## diamond cubic silicon (Si) in Fd-3m, No. 227, pressure: 2 GPa
PET-OMAD-S (machine-learned potential) results
directionally averaged linear coefficient of thermal expansion (CTE) at 300 K: 1.419 ×10⁻⁶ K⁻¹
mode-averaged Grüneisen parameter at T = 300 K: 0.244
CP(T = 300 K): 19.91 J/(mol K)
standard entropy at 298.15 K: 20.10 J/(mol K)
lab value: Si (Fd-3m) at ambient pressure: Grüneisen parameter = 0.44 (single crystal, 300 K); Si (cubic, Fd-3m) at ambient pressure: heat capacity = 20 J/(mol K) (single crystal); Si (diamond cubic, Fd-3m) at ambient pressure: linear thermal expansion coefficient = 2.6 10⁻⁶/K (300 K); Si (diamond, Fd-3m) at ambient pressure: standard entropy = 19 J/(mol K) (298 K)